Simulation summary

Q: What does EAM (force field) give for the (0001) surface of Fe2Co2Al (R-3m) (8.3 Å film)?
A: The surface energy is 2.14 J/m².

Q: What does r²SCAN give for the (10-1) surface of Bi3S4Cl (P21/m)?
A: The surface energy is 0.13 J/m².

Task: estimate the r²SCAN result for the (10-11) LiHg3 surface (P6_3/mmc, No. 194) (LiHg-terminated, with 2 Hg beneath).
Answer: surface energy 0.45 J/m²

Task: estimate the r²SCAN result for the (001) surface of Ca3LaNi2Co2N4 (Cmm2).
Answer: surface energy 1.40 J/m²

Task: estimate the r²SCAN result for the (011) CsFeMoO5 surface (Pna2_1, No. 33) (remark: may be polar).
Answer: surface energy 0.34 J/m²

Q: What does r²SCAN give for the (10-12) surface of InV2Cl6 (P-31m)?
A: The surface energy is 0.16 J/m².

Task: estimate the r²SCAN result for the (100) surface of Zr3Os (I-42m).
Answer: surface energy 1.83 J/m²

Task: estimate the r²SCAN result for the (11-20) surface of BaThFe6Ir2Sb24 (R-3) (no spin).
Answer: surface energy 1.08 J/m²

Q: What does r²SCAN give for the (110) Ni3FeSe4 surface (P-43m, No. 215)?
A: The surface energy is 0.52 J/m².

Q: What does r²SCAN+rVV10 give for the (10-1) In3AsSe3 surface (Cm, No. 8)?
A: The surface energy is 0.60 J/m².

Task: estimate the r²SCAN result for the (101) FeCoSi surface (Pnma, No. 62).
Answer: surface energy 1.84 J/m²

Q: What does r²SCAN+U+rVV10 give for the (110) surface of Ni3(AsO4)2 (Cmce)?
A: The surface energy is 1.46 J/m².

Q: What does r²SCAN give for the (010) Bi5Cu4S10 surface (C2/m, No. 12) (Bi5Cu4S10-terminated, with Bi5Cu4S10 beneath)?
A: The surface energy is 0.44 J/m².

Q: What does r²SCAN give for the (001) KMg2FeAlSi3O12 surface (P1, No. 1)?
A: The surface energy is 0.39 J/m².

Q: What does r²SCAN give for the (021) ScSiH surface (Cmcm, No. 63)?
A: The surface energy is 1.06 J/m².

Task: estimate the HSE06 result for the (001) Zr2MoSi6 surface (C222, No. 21) (6.7 Å slab) (remark: doubtful: it includes the strain energy of another functional's geometry).
Answer: surface energy 1.86 J/m²

Task: estimate the r²SCAN result for the (0001) surface of YNb3Se6 (P6322).
Answer: surface energy 0.91 J/m²

Task: estimate the r²SCAN+rVV10 result for the (100) surface of Ba2YInTe5 (Cmc21) (ending in half a plane of Ba2YInTe5 over Ba2YInTe5).
Answer: surface energy 0.69 J/m²

Q: What does r²SCAN+rVV10 give for the (100) TaAs4 surface (C2/c, No. 15)?
A: The surface energy is 0.71 J/m².

Task: estimate the r²SCAN+rVV10 result for the (010) Au3F8 surface (P2_1/c, No. 14) (F-terminated, with Au beneath).
Answer: surface energy 0.48 J/m²

Q: What does r²SCAN+rVV10 give for the (010) surface of Ag2GeTeSe2 (Imm2)?
A: The surface energy is 0.34 J/m².

Q: What does r²SCAN give for the (110) A15 Ti3Pt surface?
A: The surface energy is 2.33 J/m².

Task: estimate the r²SCAN result for the (312) Tb3Cu3AlSi2 surface (Cmc2_1, No. 36).
Answer: surface energy 1.36 J/m²

Q: What does HSE06 give for the (110) Fe6CoPt2Ni surface (P4mm, No. 99) (7.7 Å slab) (remark: doubtful: it includes the strain energy of another functional's geometry)?
A: The surface energy is 2.10 J/m².